{"compound": "CsMnCl3", "space_group": "P63/mmc, hexagonal", "system": "transition: Néel", "method": "r²SCAN+U fit to orders", "Curie–Weiss temperature ΘCW from exchange parameters fitted to magnetic orderings [K]": -98, "measured": "CsMnCl3 (trigonal, R-3m): Curie-Weiss temperature = -145 K"}
{"compound": "Mn2Fe3Ti3O12", "space_group": "P1, triclinic", "system": "transition: Curie", "method": "r²SCAN+U fit to orders", "Curie–Weiss temperature ΘCW from exchange parameters fitted to magnetic orderings [K]": -353}
{"compound": "CoF3", "space_group": "C2/c, monoclinic", "system": "transition: Néel", "method": "r²SCAN+U fit to orders", "Curie–Weiss temperature ΘCW from exchange parameters fitted to magnetic orderings [K]": -565, "magnon bandwidth W from a fit to the energies of magnetic configurations [meV]": 68, "spin-wave velocity (total-energy mapping) [km s⁻¹]": 22.9}
{"compound": "RbMnF4", "space_group": "C2/m, monoclinic", "system": "transition: Curie", "method": "r²SCAN+U fit to orders", "Curie–Weiss temperature ΘCW from exchange parameters fitted to magnetic orderings [K]": 150, "magnon bandwidth W from a fit to the energies of magnetic configurations [meV]": 37, "spin stiffness D (fit to magnetic orderings) [meV Å²]": 22, "measured": "RbMnF4 (P21/c): Curie-Weiss temperature = -7 K (powder, magnetic susceptibility)"}
{"compound": "MnCrO4", "space_group": "Cmmm", "system": "transition: Curie", "method": "r²SCAN+U fit to orders", "Curie–Weiss temperature ΘCW from exchange parameters fitted to magnetic orderings [K]": 143}
{"compound": "LiMo2O4", "space_group": "P4122, tetragonal", "system": "transition: Néel", "method": "r²SCAN+U fit to orders", "Curie–Weiss temperature ΘCW from exchange parameters fitted to magnetic orderings [K]": -681}
{"compound": "Cs2Co2O5", "space_group": "P63, hexagonal", "system": "transition: Curie", "method": "r²SCAN+U fit to orders", "Curie–Weiss temperature ΘCW from exchange parameters fitted to magnetic orderings [K]": -2095, "magnon bandwidth W from a fit to the energies of magnetic configurations [meV]": 197}
{"compound": "MnFeInO4", "space_group": "R3m, rhombohedral", "system": "transition: Néel", "method": "r²SCAN+U fit to orders", "Curie–Weiss temperature ΘCW from exchange parameters fitted to magnetic orderings [K]": -962}
{"compound": "Fe2GaO4", "space_group": "Imma, orthorhombic", "system": "transition: Néel", "method": "r²SCAN+U fit to orders", "Curie–Weiss temperature ΘCW from exchange parameters fitted to magnetic orderings [K]": 80}
{"compound": "SrCrF4", "space_group": "P4/mmm, tetragonal", "system": "transition: Néel", "method": "r²SCAN+U fit to orders", "Curie–Weiss temperature ΘCW from exchange parameters fitted to magnetic orderings [K]": -102, "magnon bandwidth W from a fit to the energies of magnetic configurations [meV]": 14, "spin-wave velocity (total-energy mapping) [km s⁻¹]": 8.3}
{"compound": "CsMo2F7", "space_group": "P4/mmm, tetragonal", "system": "transition: Néel", "method": "r²SCAN+U fit to orders", "Curie–Weiss temperature ΘCW from exchange parameters fitted to magnetic orderings [K]": -273, "magnon bandwidth W from a fit to the energies of magnetic configurations [meV]": 47, "spin-wave velocity (total-energy mapping) [km s⁻¹]": 18.4}
{"compound": "CaMnAsF", "space_group": "P4/nmm, tetragonal", "system": "transition: Néel", "method": "r²SCAN fit to orders", "Curie–Weiss temperature ΘCW from exchange parameters fitted to magnetic orderings [K]": -2522}